DFT results

Al2Sc3 (P42/mnm) by DFT-r2SCAN → net magnetic moment μ 0.00 μB per atom
BaZnOSe (Cmcm) by DFT-r2SCAN → volume per atom 20.9 Å³ per atom
BClF4Ra (Pmn21) by DFT-r2SCAN → energy above the convex hull 0.0 meV/atom, E_coh per atom 5.15 eV per atom, mass per unit volume 4.69 g/cc, spin-orbit-corrected formation energy per atom -3.367 eV per atom
Ca5PdZn4 (P4/mmm) by DFT-r2SCAN → elastic constant C11 64.3 GPa, elastic constant C12 30.3 GPa, elastic constant C13 29.4 GPa, elastic constant C33 61.6 GPa, elastic constant C44 26.3 GPa, elastic constant C66 34.0 GPa
amorphous Si3N4, interstitial Cu, mean over sites by DFT-HSE06 (remark: this method failed its lab check in oxides; a learned potential made the glass; only 1 of 6 sites gave a value) → effective electron–electron correlation energy U (charge state +1) 2.55 eV
LaPdAs (P63/mmc) by DFT-r2SCAN → formation energy per atom -1.40 eV per atom
Sc5Te8 (C2/m) by r2SCAN+rVV10 → K0 39 GPa
GeNiTi (Pnma) by DFT-r2SCAN → αs (opaque sample) 44 %, VLT (10 nm film) 21 %, hyperbolic bandwidth 0.00 eV, average interband ε₂ between 800 and 2500 nm 41
Cl8Na2PbU (P2/m) by r2SCAN+U shifted to the HSE06 gap → static index of refraction (electronic only) 1.74, electronic contribution to the dielectric constant 3.02, 589 nm refractive index 1.77, Δn (long-wavelength limit) 0.077, birefringence value (Δn) at λ = 589 nm 0.085
O9P3Pr (C2221) by DFT-r2SCAN → maximum polar-mode LO frequency ωLO 1363 cm⁻¹
Pb(111) on ZrO2(100) (polar orthorhombic hafnia structure) by r2SCAN+rVV10 (remark: this method failed a lab check: a work of adhesion's change between two substrates) → reversible work per unit area to separate the interface into two free surfaces 0.400 J/m2, work of adhesion (capped at twice the metal surface energy) 0.398 J/m2, contact angle θ 98.4 deg
HfPt5Si (P4/mmm) by DFT-r2SCAN → K0 233 GPa